Calculated properties

When monoclinic Ni$_{3}$O$_{8}$Rb$_{8}$ [C2/m] is calculated with r²SCAN+U, the unit cell volume (38 atoms) is 877.8 Å³ and the volume per atom is 23.10 Å³.

We ran PBEsol on orthorhombic HfIn$_{2}$Rh$_{3}$ [Cmmm] and found that its unit cell volume is 393.7 Å³ and its number of formula units Z is 4.

When monoclinic C$_{5}$Ge$_{3}$ [Cm] is calculated with GFN1-xTB (tight binding), the unit cell volume (Z = 2) is 215.4 Å³ and the volume per atom is 13.46 Å³.

We ran r2SCAN on Sc8Ti9InB36 [R-3m] and found that its unit cell volume (hexagonal axes) is 1507 Å³ and its number of atoms in the cell is 162.

We ran r²SCAN+rVV10 on SrAuZn [Pnma] and found that its unit cell volume (12 atoms) is 277.2 Å³ and its volume per atom is 23.10 Å³.

When trigonal Ba$_{3}$I$_{8}$Sn [P3m1] is calculated with rev-vdW-DF2, the unit cell volume (12 atoms) is 577.3 Å³.

When orthorhombic Ni$_{2}$PRb [Pmmn] is calculated with PBE, the unit cell volume is 165.6 Å³ and the number of atoms in the cell is 8.

When cubic MgPt$_{6}$Zn [Fm$\bar{3}$m] is calculated with SG4, the unit cell volume is 469.9 Å³, the number of formula units Z is 4 and the volume per atom is 14.68 Å³.